First-principles data

## rhombohedral Al5N2PAs2 [R3m], ordered, space group R3m, 30% unlike pairs
MACE-MPA-0 (machine-learned potential) results
formation energy: -0.58 eV/atom

## TiRh2Al [P4/mmm]
PET-MAD-S 1.6 (machine-learned potential) results
remark: doubtful: it relaxed to a cell whose proportions differ from the given one's by over 8%
formation energy: -1.00 eV/atom